Computed values

According to r²SCAN, CuLaSi [#194] has a superconducting Tc (mu* = 0.10) of 0.00 K and a superconducting Tc (mu* = 0.16) of 0.00 K.